{"formula": "Rh2NiY3", "sg": "P4/mmm, No. 123", "xc": "r2SCAN", "average Bader charge of Y [e]": 1.57, "average Bader charge of Ni [e]": -1.43, "average Bader charge of Rh [e]": -1.65}